Computed values

S3SnTi (space group Pnma) by HSE06 => theoretical E_gap 0.00 eV
BeH7Li2N3 (space group P1) by HSE06 => theoretical E_gap 5.66 eV
ScSe3Y (space group Cmcm) by HSE06 => theoretical smallest direct band-gap energy Eg,dir 1.40 eV
InP, doped with 10^18.3 cm⁻³ Zn, grown at 475 °C with anion share 0.33 and 10^−1 bar of hydrogen, annealed at 475 °C by HSE (33% exact exchange) defect calculations => acceptor ionization energy 0.0341 eV
AcSCl (space group F-43m) by HSE06 => theoretical smallest direct band-gap energy Eg,dir 4.80 eV
B2 MgSc (space group Pm-3m) by r²SCAN => volume 23.3 Å3/atom
C2HfTa (space group P4/mmm) by PBEsol (remark: without LO-TO splitting) => highest phonon wavenumber at q = 0 (without LO–TO splitting) 638 cm^-1
F4MnRb (space group R-3) by r²SCAN+U => formation enthalpy -2.92 eV per atom